intermetallic PtCd3 [Pmmm], same cell size and shape as PtAu3 | r2SCAN | calculated band gap Eg: 0.0 eV
calcium titanium oxide Ca4Ti3O10 [I4/mmm] | r²SCAN shifted to the HSE06 gap | refractive index for 589 nm light polarised normal to the c axis: 2.20 | c-axis refractive index at 589 nm: 2.23
sodium iron zirconium fluoride NaFeZr2F11 [C2/m] | r²SCAN+U | magnetic moment per atom: 0.0 Bohr magnetons per atom
α-Th2Fe7 [P6_3/mmc] | r2SCAN | net magnetization: 1.25 T | spin polarization at EF: -41 % [experiment: saturation moment per atom 1.07 μB (Ce2Ni7 type, 0 K)]
intermetallic FeCo5 [Cmmm] | PBEsol+DMFT | largest long-lived d-shell local moment in the paramagnetic state: 2.011 μ_B | instantaneous d-shell moment (maximum over sites): 2.490 μ_B
yttrium platinum germanide YPtGe2 [Cmcm] | PET-OMAD-S (machine-learned potential) | ΔEf: -0.9 eV/atom
Zr3Ti3Ge2Si [P31m], Bi-on-Ge substitution (BiGe), substituted fraction x = 1/12 | HSE06 | density of states within about 0.4 eV of the Fermi energy: 0.435 states/eV per atom
NbVO4 [C2] | r²SCAN+U | ρ_calc: 4.70 g/cm3